Formula, Space group, Functional, Result
Cu1 Ga1 Ti1 Zn1, No. 47, DFT-r2SCAN, "Ti 3d orbital occupancy per atom 3.1; titanium 3d band centre (filled states only, Fermi level at zero) -1.50 eV; Cu 3d orbital occupancy per atom 9.7; copper 3d band centre (filled states only, Fermi level at zero) -3.13 eV; Zn 3d orbital occupancy per atom 9.9; zinc 3d band centre (filled states only, Fermi level at zero) -7.35 eV"
ScAsTe, P4/nmm, DFT-r2SCAN, "Te 5s orbital occupancy per atom 1.8; tellurium 5s band centre (filled states only, Fermi level at zero) -11.09 eV; Te 5p orbital occupancy per atom 4.5; tellurium 5p band centre (filled states only, Fermi level at zero) -2.71 eV"
Ba2AlO3F, P4/nmm, DFT-r2SCAN, Ba 5p orbital occupancy per atom 5.8; Ba 5p-band center vs. VBM (occupied states) -11.08 eV; Al 3p orbital occupancy per atom 0.7; Al 3p-band center vs. VBM (occupied states) -3.83 eV; O 2p orbital occupancy per atom 5.3; O 2p-band center vs. VBM (occupied states) -2.12 eV
La1 Sn3 V1, No. 194, DFT-r2SCAN, "Sn 5s orbital occupancy per atom 1.4; tin 5s band centre (filled states only, Fermi level at zero) -7.59 eV; Sn 5p orbital occupancy per atom 2.7; tin 5p band centre (filled states only, Fermi level at zero) -2.74 eV"
As3 Ru2, No. 12, DFT-r2SCAN, "Ru 4d orbital occupancy per atom 7.4; ruthenium 4d band centre (filled states only, Fermi level at zero) -2.80 eV; As 4s orbital occupancy per atom 1.6; arsenic 4s band centre (filled states only, Fermi level at zero) -11.58 eV; As 4p orbital occupancy per atom 3.3; arsenic 4p band centre (filled states only, Fermi level at zero) -4.07 eV"
ordered Hg0.5Cd0.5Se, No. 160, r2SCAN+rVV10, "Hg 5d orbital occupancy per atom 10; mercury 5d band centre (filled states only, Fermi level at zero) -6.51 eV; Cd 4d orbital occupancy per atom 10; cadmium 4d band centre (filled states only, Fermi level at zero) -8.19 eV; Se 4p orbital occupancy per atom 5.1; selenium 4p band centre (filled states only, Fermi level at zero) -2.36 eV"
Sb1 Sn1 Te2 Y4, No. 10, r2SCAN+rVV10, "Te 5p orbital occupancy per atom 4.6; tellurium 5p band centre (filled states only, Fermi level at zero) -4.22 eV"
Nb4Ga2N, Pbam, DFT-r2SCAN, "N 2p orbital occupancy per atom 3.9; nitrogen 2p band centre (filled states only, Fermi level at zero) -6.07 eV"